DFT results

At the PBEsol level, cubic Rb2SnBr6 shows a ν (Hill average) of 0.281, a longitudinal sound speed in the polycrystalline material of 2.255 km s⁻¹, a transverse wave speed c_T in a polycrystalline solid of 1.245 km s⁻¹ and a Debye temperature (elastic) of 128.3 K.
At the r²SCAN level, lanthanum zinc arsenide (LaZn2As2) [P-3m1] shows a net magnetization of 0.00 μB/atom.
At the r2SCAN+rVV10 level, Bi1 Cs1 P2 Se6 [P21] shows a net magnetization of 0.00 μB/atom.
According to r2SCAN+rVV10, Na4 O5 Te1 [I4] has a net magnetization of 0.00 μB/atom.